Simulation summary

| Compound | Symmetry | System | Method | Remark | Result |
|---|---|---|---|---|---|
| MgCa₂O₃ | P3̄m1 | - | MACE-MPA-0 (machine-learned potential) | - | lowest optical phonon at the zone centre (negative if imaginary) 156.3 cm⁻¹ |
| Ni₂BaP₂ | I4/mmm | - | HSE06 hybrid DFT | - | lowest optical phonon at the zone centre (negative if imaginary) -82.27 cm⁻¹ |
| ordered Sn₀.₂₅Si₀.₇₅ | R3̄m | biaxially strained by -3% in the (0001) plane | r2SCAN meta-GGA | - | lowest optical phonon at the zone centre (negative if imaginary) 51.29 cm⁻¹ |
| Sc₃C | R3̄m | - | MACE-MPA-0 (machine-learned potential) | - | lowest optical phonon at the zone centre (negative if imaginary) 61.58 cm⁻¹ |
| La₄O₄TeS | Cmmm | biaxially strained by +1.6% in the (100) plane | GGA-PBEsol | - | lowest optical phonon at the zone centre (negative if imaginary) 40.88 cm⁻¹; mean electronic relative permittivity 6.362; long-wavelength refractive index (mean over directions) 2.522 |
| IO₂F | Cc | biaxially strained by +3% in the (010) plane | PET-OMat-S+D3(BJ) (machine-learned potential) | - | lowest optical phonon at the zone centre (negative if imaginary) 80.85 cm⁻¹ |
| CaNa₂Cl₄ | Cmmm | - | DFT-LDA | - | lowest optical phonon at the zone centre (negative if imaginary) 56.33 cm⁻¹ |
| GaRu₃NbTi | Amm2 | ε_[001] = -3%, uniaxial | GGA-PBEsol | - | lowest optical phonon at the zone centre (negative if imaginary) 129.2 cm⁻¹ |
| ordered Cd₀.₇₅Mg₀.₂₅S₀.₅Te₀.₅ | P3m1 | P = 6 GPa | PET-MAD-S 1.6 (machine-learned potential) | - | lowest optical phonon at the zone centre (negative if imaginary) 22.51 cm⁻¹ |
| TiSiC₂ | R3m | - | HISS | - | lowest optical phonon at the zone centre (negative if imaginary) 85.87 cm⁻¹ |
| SrSi₄O₉ | P6̄c2 | - | rigid-ion Morse (force field) | - | lowest optical phonon at the zone centre (negative if imaginary) 77.09 cm⁻¹ |
| Ni₂PtCo | I4̄m2 | - | EAM (force field) | - | lowest optical phonon at the zone centre (negative if imaginary) 147.5 cm⁻¹ |
| Mo₂MgS₄ | Fd3̄m | - | HSE06 hybrid DFT | - | lowest optical phonon at the zone centre (negative if imaginary) -525.2 cm⁻¹ |
| Na2Ga2Se3Te | C2 | on the lattice of Ag2Ga2Se3Te | GGA-PBEsol | doubtful: this method may have relaxed the cell to another structure than the given one | lowest optical phonon at the zone centre (negative if imaginary) 23.23 cm⁻¹ |
| TaRu2Pt | I-4m2 | - | MACE-MPA-0 (machine-learned potential) | - | lowest optical phonon at the zone centre (negative if imaginary) 98.12 cm⁻¹ |
| ZnGaYLa | F4̄3m | - | HSE06 hybrid DFT | - | lowest optical phonon at the zone centre (negative if imaginary) 114.5 cm⁻¹ |
| BiSnAg₄ | P4/mmm | - | r2SCAN meta-GGA | - | lowest optical phonon at the zone centre (negative if imaginary) 40.34 cm⁻¹ |
| Zn₂CuAg | I4̄m2 | - | PET-OMat-S (machine-learned potential) | - | lowest optical phonon at the zone centre (negative if imaginary) 97.35 cm⁻¹ |
| ordered Sc₀.₁₂₅Al₀.₈₇₅N | P3m1 | - | GGA-PBEsol | - | lowest optical phonon at the zone centre (negative if imaginary) 67.19 cm⁻¹; mean lattice thermal conductivity at 300 K 103.6 W/(m K); lattice thermal conductivity across the c axis at 300 K 136.1 W/(m K); lattice thermal conductivity along the c axis at 300 K 38.47 W/(m K); mean lattice thermal conductivity at 300 K with a single isotope of each element 103.7 W/(m K) |
| GaV₃O₈ | Cm | ε_[010] = -1.2%, uniaxial | GGA-PBEsol | - | lowest optical phonon at the zone centre (negative if imaginary) 133.4 cm⁻¹ |
| TaNbAsN | Pc | - | PET-OMAD-S (machine-learned potential) | - | lowest optical phonon at the zone centre (negative if imaginary) 117.5 cm⁻¹ |
| GaMg₃La₄ | R3̄m | P = 1 GPa | GGA-PBEsol | - | lowest optical phonon at the zone centre (negative if imaginary) 67.25 cm⁻¹ |
| PdCaGeSi₂ | I4mm | - | PET-OMat-S (machine-learned potential) | - | lowest optical phonon at the zone centre (negative if imaginary) 93.80 cm⁻¹ |
| orthorhombic PtSi | - | shear strain of +2.25% between the [010] and [100] directions | r2SCAN meta-GGA | - | lowest optical phonon at the zone centre (negative if imaginary) -27.97 cm⁻¹ |
| CdScKF₆ | P312 | - | PET-MAD-S 1.6 (machine-learned potential) | - | lowest optical phonon at the zone centre (negative if imaginary) 71.99 cm⁻¹ |
| ZrNbCr4 | F-43m | - | GGA-PBEsol | - | lowest optical phonon at the zone centre (negative if imaginary) 192.0 cm⁻¹ |
| GaPt₂TiCa | I4̄m2 | - | PET-MAD-S 1.6 (machine-learned potential) | - | lowest optical phonon at the zone centre (negative if imaginary) 102.3 cm⁻¹ |
| ordered YTe₀.₅S₀.₅ | P6₃/mmc | - | GGA-PBEsol | - | lowest optical phonon at the zone centre (negative if imaginary) 78.13 cm⁻¹; resistivity from phonons at 300 K (in the basal plane) 19.99 μΩ cm; resistivity from phonons at 300 K (along c) 50.23 μΩ cm; electron-phonon coupling constant λ 0.132; electrons' mean free path at 300 K 18.39 nm |
| Ge7Si3 | R3m | +2.4% biaxial strain in the (11-20) plane, other dimensions held | GGA-PBEsol | - | lowest optical phonon at the zone centre (negative if imaginary) 50.72 cm⁻¹ |
| SnBaN₂ | P4/nmm | cell parameters taken from BaTiN₂ | r2SCAN meta-GGA | - | lowest optical phonon at the zone centre (negative if imaginary) 94.02 cm⁻¹ |
| ordered Zr₂Si₀.₅Ge₀.₅ | Imma | - | r2SCAN meta-GGA | - | lowest optical phonon at the zone centre (negative if imaginary) 82.06 cm⁻¹ |
| In7N3Sb4 | R3 | - | PET-OMat-S (machine-learned potential) | - | lowest optical phonon at the zone centre (negative if imaginary) 41.30 cm⁻¹ |